First-principles data

We ran PBEsol+DMFT on Hf8Ni4AsP3 (space group Cm) and found that its γ is 26.40 mJ/(mol K²).